Computed values

BaCaRhGa in R3m
functional: r²SCAN+rVV10
ratio of absorption cross-section to particle volume for a small sphere suspended in water at wavelengths of 400 to 700 nm: 31 μm²/μm³
ratio of absorption cross-section to particle volume for a small sphere suspended in water at wavelengths of 700 to 1350 nm: 9.4 μm²/μm³

TiFe14Ga in Cmmm
functional: r²SCAN+DMFT at 600 K with a fixed double counting
smaller of the magnetic-ion shares of the valence and conduction band edge states in DMFT, taken as 0 when no gap exists or a wide band sets it: 0.00 %
DMFT lasting moment m averaged over the Fe sites: 1.55 Bohr magnetons

Ba3FeBi2O9 in P-3m1, +4.5% shear strain between [11-20] and [1-100]
functional: PET-OMat-S (machine-learned potential)
frequency of the lowest Γ-point optical mode (negative values denote imaginary frequencies): 48.13 cm-1

lanthanum iron sulfide (La₂Fe₂S₅) in Cmc2₁
functional: r2SCAN meta-GGA
energy above the convex hull: 23 meV per atom
cohesive energy: 5.17 eV atom⁻¹
crystal density: 4.90 g/cc
expt.: density 4.84 g/cm³ (orthorhombic, X-ray density, X-ray diffraction)

Cd₃Te₂Se in Cc, V_Te, 4a site at (0.38, 0.25, 0.64)
functional: r²SCAN+rVV10 with HSE06 band edges
remark: further charges may be stable
no-phonon line energy for electron trapping by the defect in charge state +1: 1.10 eV
mean phonon energy ħω for electron capture at q = +1: 10 meV

hafnium germanide (Hf₃Ge₂) in P4/mbm
functional: r2SCAN meta-GGA
(s11 + s12) at T = 0 K: 3.77 1/TPa
0 K compliance matrix element S13: -1.60 1/TPa
0 K compliance matrix element S33: 6.00 1/TPa

K2SrCdSb2 in Pmc21
functional: r²SCAN+rVV10 shifted to the HSE06 gap
refractive index at 589 nm for light polarized along a: 4.01
index of refraction along b at a wavelength of 589 nm: 3.58
refractive index along the c axis at 589 nm: 3.75

rubidium hexafluoroscandate in Fm-3m
functional: r2SCAN meta-GGA
electron effective mass m*: 0.54 m_e

Ti₃Se₃S in P6₃/m
functional: r2SCAN meta-GGA
EFG Vzz (S): 2.70 ×10²¹ V/m²
ηQ(S): 0.00
absolute value of the nuclear quadrupole coupling constant of sulfur: 4.54 MHz
maximum sulfur nuclear quadrupole resonance (NQR) frequency: 2.27 MHz

Na2Cd(SO4)2·4H2O in P21/c
functional: r2SCAN meta-GGA
electron effective mass m*: 0.58 m_e

PdAl in P213, (110) surface, ending in Al over PdAl
functional: r2SCAN meta-GGA
shift of the outer Al atoms toward the vacuum, relative to the slab midplane: -0.16 Å

ScCoZn3 in P-1
functional: r2SCAN meta-GGA
partial DOS of Sc 3d states at EF per eV and Sc atom: 0.62
partial DOS of Co 3d states at EF per eV and Co atom: 0.94
partial DOS of Zn 3d states at EF per eV and Zn atom: 0.009

SrLa₂Pt₉ intermetallic in R-3m
functional: r2SCAN meta-GGA
absolute value of the nuclear quadrupole coupling constant of lanthanum: 9.92 MHz
maximum lanthanum nuclear quadrupole resonance (NQR) frequency: 2.13 MHz

LaBiCu₂O₂Se₂ in P4mm, Zr_La, at the allowed chemical potentials that minimize its formation energy
functional: r²SCAN with HSE06 band edges
remark: further charges may be stable
E_form at the VBM (q = +1): 1.48 eV
E_form at the VBM (q = 0): 2.49 eV

Sr₂Mg₃Rh₂ intermetallic in C2/m
functional: r2SCAN meta-GGA
ratio of absorption cross-section to particle volume for a small sphere suspended in water at wavelengths of 400 to 700 nm: 26 μm²/μm³
ratio of absorption cross-section to particle volume for a small sphere suspended in water at wavelengths of 700 to 1350 nm: 7.1 μm²/μm³

Pt₃PdFe₄ intermetallic in P4mm
functional: DFT-LDA
density of states within about 0.2 eV of the Fermi energy: 0.887 states/eV per atom
spin polarization P close to the Fermi level: -33.55 %
highest spin moment of any atom: 2.793 Bohr magnetons
magnetocrystalline anisotropy K per atom (K > 0 for an easy axis): 1.174 meV per atom
MAE per unit volume (positive for easy-axis anisotropy): 14.51 MJ/m³
orbital magnetic moment of the most magnetic element: 0.064 Bohr magnetons

Sr₇GeN₆ in Pbcn, La_Sr, 8d site (0.2, 0.39, 0.12), in equilibrium with the host's decomposition products
functional: r²SCAN with HSE06 band edges
E_form at the VBM (q = +1): -1.34 eV
E_form at the VBM (q = 0): 0.80 eV

gold arsenide (Au₂As) in Fm-3m
functional: GGA-PBEsol
frequency of the lowest Γ-point optical mode (negative values denote imaginary frequencies): 79.03 cm-1

Ca2La4As3N2 in I4/mmm, neutral O interstitial, 33-atom cell
functional: r²SCAN+rVV10
density of states within about 0.4 eV of the Fermi energy: 0.141 states/eV per atom

Ca8SnGeP2 in I4/mmm
functional: r2SCAN meta-GGA
frequency of the lowest Γ-point optical mode (negative values denote imaginary frequencies): 77.97 cm-1

strontium gallate in P2₁/c, Ga_Sr, atomic position 4e: 0.46, 0.74, 0.15
functional: HSE06 hybrid DFT
(+/0) CTL above the VBM: 3.56 eV
donor ionization energy (+/0): 1.38 eV
acceptor ionization energy (0/-): 3.66 eV
(0/-) CTL below the CBM: 1.28 eV

C₂₂H₂₂CoN₈O₆S₂ in P-1
functional: r²SCAN+rVV10
calculated band gap: 1.74 eV

NaMoO(PO₄) in C2/c
functional: HSE06 hybrid DFT
calculated band gap: 0.83 eV

Cu₆AlO₈Cl in R-3m
functional: r2SCAN meta-GGA
atomic volume: 11.1 Å3/atom

Y2C3 in I-43d, holes
functional: HSE06 + spin-orbit coupling
maximum S²σ/τ at 300 K: 6.2 ×10¹⁰ W/(m K² s)
maximum S²σ/τ at 600 K: 7.7 ×10¹⁰ W/(m K² s)
maximum S²σ/τ at 900 K: 4.4 ×10¹⁰ W/(m K² s)

Cs₂CdI₃Br in Immm
functional: HSE06 hybrid DFT
calculated band gap: 2.70 eV

BaSr₅Zn₆ intermetallic in Cmmm
functional: r2SCAN meta-GGA
reflection dip wavelength λ_dip: 690 nm
minimum reflectance of the dip: 59 %

CaLa2Al9 in R-3m
functional: r2SCAN meta-GGA
bulk modulus B: 68 GPa

Zn₃Se₂Te in Imm2, -1.5% isotropic strain within the (001) plane
functional: r2SCAN meta-GGA
frequency of the lowest Γ-point optical mode (negative values denote imaginary frequencies): 59.21 cm-1
average electronic part of the relative permittivity: 6.938
directionally averaged long-wavelength refractive index: 2.634

manganese gallium selenide (MnGaSe₃) in Pnma, at 600 kelvin
functional: r2SCAN meta-GGA
frequency at which the normalised accumulated lattice thermal conductivity reaches 50%: 34 cm-1
frequency at which the normalised accumulated lattice thermal conductivity reaches 90%: 91 cm-1

CsYGeBr₆ in P312
functional: HSE06 hybrid DFT
calculated lowest direct bandgap: 4.45 eV
calculated SOC-corrected band gap: 4.34 eV

cubic C(111)/tetragonal Rb₂CaH₄(001) interface
functional: r²SCAN+rVV10 with HSE06 band edges
valence band discontinuity ΔEv (positive if higher in C): 1.10 eV
conduction band discontinuity ΔEc (positive if higher in C): 1.98 eV